Simulation summary

Task: estimate the HSE06 result for rhombohedral GeSi7 (#166) (+2.4% isotropic strain within the (0001) plane).
Answer: calculated band gap 0.00 eV

Task: estimate the HSE06 result for KRb3Cl4F4 (Amm2) (+3.6% shear strain between [001] and [100]).
Answer: calculated band gap 4.71 eV

Task: estimate the GW (G₀W₀@r2SCAN) result for orthorhombic vanadium monosulfide (#63).
Answer: calculated band gap 1.53 eV

Task: estimate the HSE06 result for trigonal BaGaAs (#156).
Answer: calculated band gap 0.47 eV

Task: estimate the HSE06 result for triclinic C12H6N4O2S (#2).
Answer: calculated band gap 2.34 eV

Task: estimate the HSE06 result for orthorhombic C6H2Br2N2O (#19).
Answer: calculated band gap 2.72 eV

Task: estimate the HSE06 result for triclinic C9H13CuIN9S3 (#2).
Answer: calculated band gap 2.48 eV

Q: What does r²SCAN give for NaCdBi (Pnma)?
A: The calculated band gap is 0.00 eV.

Task: estimate the HSE06 result for monoclinic Yb2AmTaO6 (#14).
Answer: calculated band gap 0.65 eV

Task: estimate the GW (G₀W₀@r2SCAN) result for tetragonal selenium(IV) oxide (#135) (shear strain of +1.5% between the [110] and [001] directions).
Answer: calculated band gap 5.59 eV

Q: What does r²SCAN give for orthorhombic CsLi2F3 (#63)?
A: The calculated band gap is 7.57 eV.

Q: What does r2SCAN+U give for TlCeMgCl6 (P-31c)?
A: The calculated band gap is 2.15 eV.